Computed values

| compound | symmetry | theory | remark | result |
|---|---|---|---|---|
| α-cristobalite SiO₂ | P4₁2₁2 | GGA-PBE | - | conventional cell volume 184.4 Å³; number of atoms in the cell 12 |
| monoclinic Au₄Ag₇Sb | C2/m | PET-OMAD-S (machine-learned potential) | - | cell volume (24 atoms) 417.1 Å³; volume per atom 17.38 Å³ |
| monoclinic Ge₂SnSSe₂ | C2 | GGA-PBEsol | doubtful: it relaxed to a cell whose proportions differ from the given one's by over 8% | unit cell volume 271.2 Å³; number of atoms in the cell 12 |
| cuprite-type Au₂O | - | PET-OMAD-S+D3(BJ) (machine-learned potential) | - | conventional cell volume (6 atoms) 99.91 Å³ |
| orthorhombic Tl₃PS₄ | Pnma | GGA-PBEsol | - | cell volume (Z = 4) 831.4 Å³ |
| orthorhombic ordered W₀.₇₅Mo₀.₂₅Si₂ | Cmmm | PET-MAD-S 1.6 (machine-learned potential) | - | cell volume V 319.5 Å³; number of atoms in the cell 24 |
| sylvanite (AgAuTe₄) | - | GGA-PBE | - | unit-cell volume (12 atoms) 353.4 Å³ |
| orthorhombic KCu₂TaSe₄ | Ama2 | r²SCAN+rVV10 | - | conventional cell volume (Z = 4) 810.2 Å³ |
| tetragonal W₇Ta | P4̄m2 | GGA-PBE | - | unit cell volume 133.1 Å³; number of formula units Z 1 |
| trigonal MgCd₂S₂Te | P3m1 | HSE | - | unit cell volume (6 atoms) 166.2 Å³ |
| AgTiVO5 | P-1 | r²SCAN | - | unit cell volume 218.1 Å³; number of formula units Z 2; volume per atom 13.63 Å³ |
| monoclinic K₂Si₇As₆ | C2/m | r²SCAN+rVV10 | - | volume of the conventional unit cell 1546 Å³; number of formula units Z 4 |
| LiCuP3O9 | P212121 | r²SCAN+U | - | volume of the unit cell (Z = 4) 616.6 Å³ |
| orthorhombic Sr₆Bi₃O | Cmc2₁ | r²SCAN+rVV10 | - | cell volume 1564 Å³; number of atoms in the cell 40; volume per atom 39.11 Å³ |
| K2GeAs2 | Ibam | PET-OMAD-S (machine-learned potential) | - | cell volume (Z = 4) 605.4 Å³; volume per atom 30.27 Å³ |
| Ti2NbHfSi4 | Pmmm | GGA-PBE | - | conventional cell volume 126.0 Å³; number of atoms in the cell 8; volume per atom 15.75 Å³ |
| rhombohedral HgZnSTe | R3m | Stillinger-Weber (force field) | - | volume of the conventional unit cell (hexagonal axes, 24 atoms) 631.4 Å³; volume per atom 26.31 Å³ |
| trigonal EuMn₂P₂ | P3̄m1 | GGA-PBEsol | - | volume of the conventional unit cell 81.68 Å³; number of atoms in the cell 5 |
| monoclinic MgZnP₂Se₆ | P2₁ | r²SCAN+rVV10 | - | unit cell volume 469.2 Å³; number of formula units Z 2; volume per atom 23.46 Å³ |
| CdPb2Sn3Te5Se | Cm | GGA-PBEsol | - | unit cell volume (24 atoms) 729.5 Å³ |
| tetragonal CdMg₂Cu₂ | I4/mmm | HSE | - | conventional cell volume (Z = 2) 189.2 Å³ |
| cubic Zr₃N₄ | I4₁32 | r²SCAN | - | cell volume V (Z = 8) 762.2 Å³; volume per atom 13.61 Å³ |
| orthorhombic LuScS₂Br₂ | Pmm2 | r²SCAN+D3(BJ) | - | cell volume V 159.2 Å³; number of formula units Z 1 |
| rhombohedral Pb₂Zn₂S₃Te | R3m | GGA-PBEsol | - | conventional cell volume (hexagonal axes, 24 atoms) 642.1 Å³; volume per atom 26.76 Å³ |